| crystal | space group | method | result |
|---|---|---|---|
| intermetallic Ta4WRu3 | I4/mmm, tetragonal | r2SCAN | N(EF) including spin-orbit coupling 0.69 per eV per atom; cohesive energy per atom with spin-orbit coupling (SOC) 7.35 eV per atom |
| intermetallic ZrTaRh2 | Amm2, orthorhombic | r2SCAN | N(EF) including spin-orbit coupling 0.69 per eV per atom; cohesive energy per atom with spin-orbit coupling (SOC) 6.56 eV per atom |
| intermetallic Y2Pt4GaAl | P-3m1, trigonal | r2SCAN | N(EF) including spin-orbit coupling 0.50 per eV per atom |
| CaPtAl4Ge2 | R-3m | r2SCAN | N(EF) including spin-orbit coupling 0.29 per eV per atom |